Calculated properties

r²SCAN predicts that the (02-21) surface of CeY2Fe9 in R-3m has a surface energy γ of 1.62 J m⁻². r²SCAN gives the orthorhombic Ag$_2$Ga$_9$Mg$_3$(001) surface in Immm a surface energy γ of 0.72 J m⁻². r²SCAN predicts that the orthorhombic B$_2$Ta$_3$W$_4$(130) surface in Cmmm has a surface energy γ of 3.89 J m⁻². r²SCAN gives the tetragonal CoGeLa(001) surface in P4/nmm a surface energy γ of 0.45 J m⁻². r²SCAN gives the cubic AlPt$_2$(110) surface in Fm$\bar{3}$m a surface energy γ of 1.86 J m⁻². r²SCAN predicts that the tetragonal AlBeN$_4$PZn(112) surface in I$\bar{4}$ (remark: may be polar) has a surface energy γ of 2.69 J m⁻². r²SCAN predicts that the (10-11) surface of hcp Co in P63/mmc (ending in Co over Co) has a surface energy γ of 2.49 J m⁻². Experiment gives Co (β (HCP), P63/mmc) a mean surface energy of 2.1 J/m². r²SCAN gives the (100) surface of RbSc2F7 in Cmmm a surface energy γ of 0.35 J m⁻².